We ran PBEsol on ZnMgS2 (P3m1, #156) and found that its unit cell volume is 83.46 Å³ and its number of formula units Z is 1.

When GaCu2Ni3 (Cmmm, #65) is calculated with PBEsol, the unit cell volume is 133.0 Å³ and the number of atoms in the cell is 12.

When SnSi3As4S4 (P1, #1) is calculated with vdW-DF2, the cell volume is 330.3 Å³ and the number of formula units Z is 1.

When LaSeF (P-6m2, #187) is calculated with PET-OMAD-S (machine-learned potential), the cell volume V (3 atoms) is 62.68 Å³ and the volume per atom is 20.89 Å³.

We ran mBEEF on CaMg3 (P63/mmc) and found that its cell volume V is 216.0 Å³ and its number of formula units Z is 2.

When CrNiF6 (R-3, #148) is calculated with r2SCAN+U, the unit-cell volume (hexagonal axes, Z = 3) is 280.6 Å³ and the volume per atom is 11.69 Å³.

When MoIr (P4/mmm) is calculated with HSEsol, the unit cell volume is 28.53 Å³, the number of formula units Z is 1 and the volume per atom is 14.27 Å³.

We ran SevenNet-0 (machine-learned potential) on Ni8LaCa3 (R3m, #160) and found that its cell volume V (hexagonal axes) is 567.2 Å³, its number of formula units Z is 3 and its volume per atom is 15.76 Å³.

When FeNi3Rh (Cmcm) is calculated with r2SCAN, the unit cell volume (Z = 4) is 233.6 Å³ and the volume per atom is 11.68 Å³.

We ran PBEsol on CdZn4Se5 (I-4m2) and found that its unit cell volume is 469.9 Å³ and its number of formula units Z is 2.

When ZrTiPb2O6 (P4mm, #99) is calculated with MACE-MPA-0 (machine-learned potential), the unit cell volume is 143.1 Å³ and the number of formula units Z is 1.

When Fe3Mn (P-6m2, #187) is calculated with PET-OMat-S (machine-learned potential), the conventional cell volume is 40.84 Å³ and the number of atoms in the cell is 4.